{"formula": "K-Fe-Bi compound KFe₄Bi₁₂", "sg": "No. 204", "xc": "r2SCAN", "net magnetic moment [μB/atom]": 0.58}